crystal	symmetry	method	net magnetic moment [μB/atom]
rhombohedral Ba₂Mg₁₂Ru₃Sn₂	No. 166	r2SCAN	0.19